formula & method & result \\
\hline
CN|Ge1Si1Ge1|F at −3% strain with 8.3×10¹² electrons per cm² & our DFT code (LDA, rigid bands) & Stark shift of the gap -45 meV; capacitance-equivalent thickness 1.81 nm \\
H–Si4–H film (ε = +0.5%, n_s = 1.7×10¹³ cm⁻²) & VASP (PBE, rigid bands) & Stark shift of the gap -30 meV \\
H|Ge1Si1|H at +0.5% strain with 9×10¹² holes per cm² & Quantum ESPRESSO (PBE, charged gate) & Stark shift of the gap 22 meV; gate voltage -0.696 V; capacitance-equivalent thickness 1.72 nm \\